Simulation summary

| crystal | symmetry | functional | result |
|---|---|---|---|
| molybdenum iron boride | Pmc2_1 | DFT-PBE | conventional cell volume (Z = 2) 104.8 Å³; volume per atom 10.48 Å³ |
| Cr2PtZn | P4/mmm | DFT-PBE | conventional cell volume 56.36 Å³; number of atoms in the cell 4 |
| MgGaF5 | P-1 | hybrid DFT (HSE06) | conventional cell volume 89.17 Å³; number of atoms in the cell 7; volume per atom 12.74 Å³ |
| Mn2CrBr6 | Pnnm | r2SCAN+U+rVV10 | conventional cell volume (18 atoms) 473.6 Å³; volume per atom 26.31 Å³ |
| InGe2SbTe5 | P3m1 | r2SCAN+rVV10 | conventional cell volume 264.9 Å³; number of formula units Z 1 |
| Y2Ir2Ag | Immm | DFT-PBEsol | conventional cell volume 201.7 Å³; number of formula units Z 2 |
| ThCd2SiP4 | I-42m | DFT (r2SCAN) | conventional cell volume 342.7 Å³; number of formula units Z 2 |
| calcite-type aluminum orthoborate | R-3c | MACE-MPA-0 (machine-learned potential) | conventional cell volume (hexagonal axes, 30 atoms) 247.5 Å³ |
| GeHfSiN4 | P2_1/m | DFT-PBEsol | conventional cell volume (14 atoms) 179.8 Å³; volume per atom 12.84 Å³ |
| BaCdBiH | P3m1 | r2SCAN-L | conventional cell volume 109.5 Å³; number of formula units Z 1; volume per atom 27.37 Å³ |
| PbSi4CGe4 | R3m | DFT (r2SCAN) | conventional cell volume (hexagonal axes, 30 atoms) 629.3 Å³ |
| K2USnO6 | Fm-3m | DFT (r2SCAN) | conventional cell volume 572.0 Å³; number of formula units Z 4 |
| Na2Lu5Au3O10 | R-3m | DFT (r2SCAN) | conventional cell volume (hexagonal axes) 872.4 Å³; number of formula units Z 3 |
| Zr2VCN | C2 | HSE12s | conventional cell volume (Z = 4) 259.5 Å³ |
| Sc2RhGa5 | I4/mmm | DFT (r2SCAN) | conventional cell volume (16 atoms) 260.2 Å³; volume per atom 16.26 Å³ |
| YSb2O4Cl | P4/mmm | DFT (r2SCAN) | conventional cell volume (Z = 1) 125.1 Å³ |